We ran r2SCAN+rVV10 on triclinic C4H6N4O4 (P-1) and found that its cell volume (36 atoms) is 307.4 Å³. When orthorhombic thallium lead iodide (Cmcm) is calculated with PBE, the volume of the unit cell is 872.0 Å³ and the number of formula units Z is 4. When tetragonal Sr2Zn3Al5 intermetallic (P-4m2) is calculated with PBEsol, the cell volume (10 atoms) is 205.4 Å³. We ran MACE-MPA-0 (machine-learned potential) on monoclinic Al3Ga2BAs6 (Cm) and found that its volume of the unit cell is 526.4 Å³ and its number of atoms in the cell is 24. We ran PBEsol on Cu2O (Pn-3m) and found that its unit-cell volume is 75.39 Å³ and its number of atoms in the cell is 6. When W2Pt4Ni3 (C2/m) is calculated with r2SCAN, the unit cell volume (Z = 2) is 246.4 Å³. We ran SCAN on In2O3 (Pbcn) and found that its volume of the unit cell is 246.5 Å³ and its number of atoms in the cell is 20. We ran PBEsol on cubic Mn7LaO12 and found that its unit cell volume is 405.7 Å³, its number of atoms in the cell is 40 and its volume per atom is 10.14 Å³. We ran r2SCAN on monoclinic Zn8Si18O47B2 (C2) and found that its unit cell volume (Z = 2) is 2080 Å³ and its volume per atom is 13.87 Å³. When AgPdZnSi2 (C2) is calculated with r2SCAN+D3(BJ)-ATM, the volume of the conventional unit cell (10 atoms) is 166.4 Å³. When rhombohedral Hg5Se2Te3 (R3m) is calculated with MACE-MPA-0+D3(BJ) (machine-learned potential), the cell volume (hexagonal axes) is 993.4 Å³ and the number of formula units Z is 3. When orthorhombic manganese arsenide (Pnma) is calculated with MACE-MPA-0 (machine-learned potential), the unit-cell volume is 117.0 Å³ and the number of atoms in the cell is 8. We ran PBEsol on Mg3BN (P-3m1) and found that its unit-cell volume (Z = 2) is 139.3 Å³ and its volume per atom is 13.93 Å³. When rhombohedral AlLuYLaO6 (R3) is calculated with SevenNet-l3i5 (machine-learned potential), the unit cell volume (hexagonal axes) is 380.1 Å³ and the number of atoms in the cell is 30. When monoclinic Ag4Sn intermetallic (C2/m) is calculated with MACE-MPA-0 (machine-learned potential) (remark: doubtful), the unit-cell volume (Z = 2) is 191.4 Å³ and the volume per atom is 19.14 Å³. We ran MS0 on rhombohedral TaNb3C3 (tantalum niobium carbide) (R3m) and found that its volume of the conventional unit cell (hexagonal axes) is 258.7 Å³, its number of formula units Z is 3 and its volume per atom is 12.32 Å³.